Simulation summary

According to HSEsol, Ag2SnTe2 in P-3m1 has a cell volume V (Z = 1) of 133.4 Å³.
According to HSE06+D3(BJ), orthorhombic ZrNAt in Pmmn, No. 59 has a cell volume V of 143.7 Å³, a number of atoms in the cell of 6 and a volume per atom of 23.94 Å³.
According to r²SCAN, orthorhombic CaAuSi in Pmma, No. 51 has a cell volume V of 132.7 Å³ and a number of atoms in the cell of 6.
According to rev-vdW-DF2, hexagonal WMoS2Se2 in P-6m2, No. 187 has a cell volume V (6 atoms) of 116.0 Å³.
At the r²SCAN level, monoclinic Rb2KNaCu2P2 in Pm, No. 6 shows a cell volume V of 213.4 Å³ and a number of formula units Z of 1.
According to r2SCAN+rVV10, KHgSb in P63/mmc has a cell volume V (Z = 2) of 200.2 Å³.
At the PET-OMat-S+D3(BJ) (machine-learned potential) level, hexagonal ScN in P-6m2, No. 187 shows a cell volume V (Z = 1) of 23.09 Å³.
According to PBE, orthorhombic In6SbBi5 in Pmm2, No. 25 has a cell volume V of 370.4 Å³ and a number of formula units Z of 1.
At the PBEsol+D3 level, orthorhombic Na2BrI in Imma, No. 74 shows a cell volume V of 911.5 Å³, a number of formula units Z of 8 and a volume per atom of 28.48 Å³.
At the PBEsol level, orthorhombic CoMoIrRh in Pmmm, No. 47 shows a cell volume V of 52.64 Å³, a number of formula units Z of 1 and a volume per atom of 13.16 Å³.
According to optB88-vdW, orthorhombic Ge5Si in Imm2, No. 44 has a cell volume V (12 atoms) of 283.1 Å³.
According to rev-vdW-DF2, tetragonal SnBrF3 in P4/mmm, No. 123 has a cell volume V (Z = 2) of 217.4 Å³.
According to r2SCAN+rVV10, triclinic Cr3Ti2WO16 in P-1, No. 2 has a cell volume V of 564.5 Å³ and a number of formula units Z of 2.
According to PBEsol, zinc-blende GaAs in F-43m, No. 216 has a cell volume V (8 atoms) of 181.3 Å³.
At the PBEsol level, hexagonal TaAg3Al2 in P63/mmc, No. 194 shows a cell volume V (Z = 2) of 197.3 Å³ and a volume per atom of 16.44 Å³.
At the rVV10 level, cubic Ni2NbSn in Fm-3m, No. 225 shows a cell volume V (Z = 4) of 242.7 Å³.